rock-salt BaO (Fm-3m), (210) surface, ending in half a plane of BaO over BaO, from the bulk band edges
functional: HSE06 hybrid DFT
surface EA: 0.4 eV
measured: BaO (Fm-3m): surface electron affinity 1 eV (single crystal, approximate value, optical)

Ag2VO2(PO4) (No. 12), (100)-oriented surface, top layer O, then O, from the bulk band edges
functional: r2SCAN meta-GGA
surface EA: 5.4 eV

C18H12CuKN2O2(011) surface (No. 2), top layer H (out of COH), then H (out of CH2), C (out of CuC2NH), CH (out of C4H), C (out of CH2), N, 2 H (out of CH2), 3 C (out of C4H), CuCNH (out of CuC2NH), CH (out of CH2), C, 2 C, CO (out of COH) and C2H, from the bulk band edges
functional: r²SCAN+rVV10
surface EA: 2.4 eV

LaZnSbO (P4/nmm), (101) surface, ending in La over ZnO, from the bulk band edges
functional: HSE06 hybrid DFT
surface EA: 2.3 eV

InCrO4F (C2/m), (11-1) surface, ending in O (out of CrO) over Cr (out of CrO) and 2 O, from the bulk band edges
functional: r2SCAN meta-GGA
surface EA: 6.5 eV

YAgSe2(011) surface (No. 19), top layer Ag, then Se, from the bulk band edges
functional: r2SCAN meta-GGA
surface EA: 3.9 eV

LaY15O24(011) surface (No. 5), top layer 2 O, then 4 O, from the bulk band edges
functional: HSE06 hybrid DFT
surface EA: 1.3 eV

V2O5 (C2/m), (001) surface, ending in O over V, from the bulk band edges
functional: HSE06 hybrid DFT
surface EA: 6.3 eV
measured: V2O5 (Pmmn): surface electron affinity 6.46 eV

ZrGeSSe3 (No. 36), 2D sheet, 1L
functional: rVV10
surface EA: 4.3 eV

luzonite-type InGa3As4(210) surface, top layer In (out of InGa), then As, half a layer of Ga and As, from the bulk band edges
functional: r²SCAN+rVV10
surface EA: 4.0 eV

Mg2NiO3(131) surface (No. 12), top layer Mg2NiO3, then Mg2NiO3, from the bulk band edges
functional: HSE06 hybrid DFT
surface EA: 0.4 eV

spinel CdIn2S4(110) surface, top layer half a layer of S, then half a layer of In, half a layer of S and CdInS2, from the bulk band edges
functional: r2SCAN meta-GGA
surface EA: 5.1 eV

C4H14MnN8O6 (P-1), (111) surface, ending in H (out of CH3N) over O, half a plane of H, half a plane of H, half a plane of H, O, N, CH2N (out of CH3N) and CH, from the bulk band edges
functional: r²SCAN+rVV10
surface EA: 3.4 eV

Sr2Ca2P2O (I4/mmm), (101) surface, ending in CaO over Sr, from the bulk band edges
functional: r2SCAN meta-GGA
surface EA: 1.1 eV

Ba2Lu2O5(110) surface (No. 46), top layer half a layer of Lu, then BaO, from the bulk band edges
functional: HSE06 hybrid DFT
surface EA: 0.0 eV

C6H8ClCuN2(20-1) surface (No. 15), top layer half a layer of H, then NH, C, C, C, H, CuC, 2 H, HCl, CH, C, N, N, C, CH, HCl, 2 H, CuC, H, C, C, C, NH, 4 H and NH, from the bulk band edges
functional: r²SCAN+rVV10
surface EA: 3.6 eV

Ba2LaAg5S6(010) surface (No. 12), top layer Ba2LaAg5S6, then Ba2LaAg5S6, from the bulk band edges
functional: r2SCAN meta-GGA
surface EA: 2.9 eV

K2SrP4O12(100) surface (No. 82), top layer O, then half a layer of O, P, 3 O, P and O, from the bulk band edges
functional: r2SCAN meta-GGA
surface EA: 3.0 eV

MgZn7Se8 (F-43m), (100) surface, ending in half a plane of Zn over 4 Se, from the bulk band edges
functional: r2SCAN meta-GGA
surface EA: 3.8 eV

CaTiF6(100) surface (No. 12), t_film = 4.1 Å
functional: optB88-vdW
surface EA: 4.5 eV

MgHg2Te3(100) surface (No. 36), t_film = 13.7 Å
functional: r2SCAN meta-GGA
surface EA: 4.1 eV

SnSe5(40-1) surface (No. 12), top layer Se, then Se, Se and Se, from the bulk band edges
functional: HSE06 hybrid DFT
surface EA: 5.5 eV

SrMnO3 (C2221), (110) surface, ending in Sr over O, from the bulk band edges
functional: r²SCAN+U
surface EA: 2.6 eV

SrMgSe2 (R-3m), (10-10) surface, 9.5 Å film
functional: DFT-LDA
remark: doubtful: the cells may differ in a second way, such as a distortion that only some of them made, so their differences needn't come from the stated change
surface EA: 3.8 eV

BSe, 2D sheet, parallel-stacked bilayer, Se on top of B
functional: rVV10
EA: 3.3 eV

orthorhombic Gd2TiO5(001) surface, top layer O, then Gd, from the bulk band edges
functional: HSE06 hybrid DFT
surface EA: 1.2 eV

HfTi2Ni4Sb4 (I-42m), (101) surface, ending in half a plane of Sb over Ni, from the bulk band edges
functional: r2SCAN meta-GGA
surface EA: 4.0 eV

MFM-300(In) (C16H8In2O10), (100)-oriented surface, top layer H (out of In2H), then half a layer of H2O4, 2 O, 2 In (out of In2H) and 2 C, from the bulk band edges
functional: HSE06 hybrid DFT
surface EA: 2.7 eV

AlBAs2(11-20) surface (No. 160), t_film = 3.7 Å
functional: r2SCAN meta-GGA
surface EA: 4.3 eV

CdSnO2(100) surface (No. 11), t_film = 11.9 Å
functional: DFT (PBEsol)
surface EA: 3.3 eV

CrP4 (C2/c), (001) surface, ending in 2 P over Cr, from the bulk band edges
functional: HSE06 hybrid DFT
surface EA: 4.4 eV

CaSnO3(101) surface (No. 74), top layer O, then Sn2O2, from the bulk band edges
functional: HSE06 hybrid DFT
surface EA: 2.9 eV